Formula; Symmetry; Method; Remark; Result
SnP2S6; R3; r²SCAN + spin-orbit coupling; -; intrinsic Seebeck coefficient at 900 K -106 μV/K
yttrium diselenide (YSe2); P2_1/c; r²SCAN + spin-orbit coupling; The undoped crystal's own electrons and holes change the coefficient by 10 μV/K or more up to 10¹⁹ per cm³ at 600 K and up to 10¹⁹ at 900 K, and the second set's often at heavier doping and lower temperature too. Those values hang on the gap, and on giving electrons and holes the same relaxation time. r2SCAN usually makes a gap too narrow. HSE06 gives these bands a gap of 0.54 eV; "Seebeck coeff. (intrinsic, 3rd most conductive direction, 300 K) -450 μV/K; Seebeck coeff. (intrinsic, 3rd most conductive direction, 600 K) -307 μV/K; Seebeck coeff. (intrinsic, 3rd most conductive direction, 900 K) -260 μV/K"
Au3P7Sn; P2_1/m; r²SCAN + spin-orbit coupling; The undoped crystal's own electrons and holes change the coefficient by 10 μV/K or more up to 10¹⁹ per cm³ at 300 K, up to 10²⁰ at 600 K and up to 10²⁰ at 900 K, and the second set's often at heavier doping and lower temperature too. Those values, of which some even have their sign reversed, hang on the gap, and on giving electrons and holes the same relaxation time. r2SCAN usually makes a gap too narrow. HSE06 gives these bands a gap of 0.47 eV; "Seebeck coeff. (intrinsic, 3rd most conductive direction, 300 K) 287 μV/K; Seebeck coeff. (intrinsic, 3rd most conductive direction, 600 K) 175 μV/K; Seebeck coeff. (intrinsic, 3rd most conductive direction, 900 K) 111 μV/K"
AsCdNa; Pnma; r²SCAN + spin-orbit coupling; The undoped crystal's own electrons and holes change the coefficient by 10 μV/K or more up to 10¹⁹ per cm³ at 300 K, up to 10¹⁹ at 600 K and up to 10²⁰ at 900 K, and the second set's often at heavier doping and lower temperature too. Those values, of which some even have their sign reversed, hang on the gap, and on giving electrons and holes the same relaxation time. r2SCAN can close a real gap. HSE06 gives these bands a gap of 0.14 eV; "a-axis Seebeck coefficient α_a (undoped, T = 900 K) -66 μV/K; S_b (undoped, 600 K) -76 μV/K; S_b (undoped, 900 K) -79 μV/K"
MgN2Ti; Pnma; HSE06 + spin-orbit coupling; -; "a-axis Seebeck coefficient α_a (undoped, T = 900 K) 184 μV/K; S_b (undoped, 900 K) 241 μV/K; Seebeck coefficient S_c of the undoped material at 900 K 560 μV/K"
Al2AsP; I-42d; r²SCAN + spin-orbit coupling; -; "a-axis Seebeck coefficient α_a (undoped, T = 900 K) -350 μV/K; Seebeck coefficient S_c of the undoped material at 900 K -302 μV/K"
AgP3Se6; C2; r²SCAN + spin-orbit coupling; The undoped crystal's own electrons and holes change the coefficient by 10 μV/K or more up to 10¹⁸ per cm³ at 900 K, and the second set's often at heavier doping and lower temperature too. Those values hang on the gap, and on giving electrons and holes the same relaxation time. r2SCAN usually makes a gap too narrow. HSE06 gives these bands a gap of 1.38 eV; "intrinsic Seebeck coefficient at 600 K -14 μV/K; intrinsic Seebeck coefficient at 900 K -12 μV/K"
LaAg2BiO2Se2; P4mm; r²SCAN + spin-orbit coupling; The undoped crystal's own electrons and holes change the coefficient by 10 μV/K or more up to 10¹⁸ per cm³ at 600 K and up to 10²⁰ at 900 K, and the second set's often at heavier doping and lower temperature too. Those values, of which some even have their sign reversed, hang on the gap, and on giving electrons and holes the same relaxation time. r2SCAN usually makes a gap too narrow. HSE06 gives these bands a gap of 0.92 eV; "intrinsic Seebeck coefficient at 300 K -553 μV/K; intrinsic Seebeck coefficient at 600 K -301 μV/K; intrinsic Seebeck coefficient at 900 K -215 μV/K"